Simulation summary

An As antisite on the Ga site (As_Ga) in Ga4As3P (P-43m, #215) was studied in r²SCAN with HSE06 band edges (remark: further charges may be stable), where its trap level Et − Ev (2+/1+) equals 0.43 eV, its trap depth Ec − Et (2+/1+) equals 1.24 eV, its trap level Et − Ev (1+/0) equals 0.82 eV and its donor ionization energy (1+/0) equals 0.85 eV.
Within HSE, an Ir antisite on the vanadium site (Ir_V) in V3IrO9 (C2/c, #15) (at (0, 0.47, 0.25) on a 4e lattice site) (remark: further charges may be stable) is found to have an acceptor ionization energy (0/1-) of 1.16 eV and a trap depth Ec − Et (0/1-) of 0.51 eV.
Mg on V's site in Mg2V2O7 (P-1) (site 2i at 0.36 0.29 0.86) was studied in r²SCAN with HSE06 band edges, where its trap level Et − Ev (2-/3-) equals 3.33 eV and its trap depth Ec − Et (2-/3-) equals 0.99 eV.
Se-site N (N_Se) in MgAg2SiSe3S (Cm, #8) (4b (0.11, 0.23, 0.71)) was studied in r²SCAN with HSE06 band edges, where its acceptor ionization energy (0/1-) equals 0.21 eV and its trap depth Ec − Et (0/1-) equals 1.69 eV.
Ca-site Ho (Ho_Ca) in CaSiB2O6 (R-3, #148) was studied in HSE (remark: further charges may be stable; 4f levels left out), where its trap level Et − Ev (1+/1-) equals 6.75 eV, its trap depth Ec − Et (1+/1-) equals 1.10 eV, its trap level Et − Ev (1-/2-) equals 7.30 eV, its trap depth Ec − Et (1-/2-) equals 0.55 eV, its trap level Et − Ev (2-/3-) equals 7.34 eV and its trap depth Ec − Et (2-/3-) equals 0.51 eV.
Interstitial Ba (Ba_i) in NiBaO2 (Cmcm, #63) was studied in r²SCAN with HSE06 band edges (remark: further charges may be stable), where its trap level Et − Ev (2+/1+) equals 1.52 eV and its trap depth Ec − Et (2+/1+) equals 1.16 eV.
As-site Se (Se_As) in Ge2SiAs3 (C2/m, #12) (4i Wyckoff site with reduced coordinates (0.34, 0, 0.33)) was studied in r²SCAN+rVV10 with HSE06 band edges, where its trap level Et − Ev (1+/0) equals 1.06 eV and its donor ionization energy (1+/0) equals 0.04 eV.
Se-site F (F_Se) in InCuSeS (Cc, #9) was studied in r²SCAN with HSE06 band edges, where its trap level Et − Ev (1+/0) equals 0.99 eV and its donor ionization energy (1+/0) equals 0.01 eV.
Cd-site In (In_Cd) in CdCu2SiSe3S (Cm, #8) was studied in r²SCAN with HSE06 band edges, where its trap level Et − Ev (1+/0) equals 1.46 eV, its donor ionization energy (1+/0) equals 0.21 eV, its acceptor ionization energy (0/1-) equals 1.55 eV and its trap depth Ec − Et (0/1-) equals 0.13 eV.
Zn-site Li (Li_Zn) in BeZnTe2 (Pmn2_1, #31) was studied in HSE, where its acceptor ionization energy (0/1-) equals 0.06 eV and its trap depth Ec − Et (0/1-) equals 2.51 eV.
O-site F (F_O) in LiGeBO4 (I-4, #82) was studied in HSE (remark: further charges may be stable), where its trap level Et − Ev (1+/1-) equals 4.80 eV and its trap depth Ec − Et (1+/1-) equals 1.99 eV.
Ge-site Sb (Sb_Ge) in ZrGe2O6 (C2/c, #15) was studied in HSE, where its trap level Et − Ev (1+/1-) equals 3.52 eV and its trap depth Ec − Et (1+/1-) equals 2.53 eV.